PBE gives TiIrCoAl [#99] (remark: doubtful) a spin polarization near the Fermi level of 43.76 %.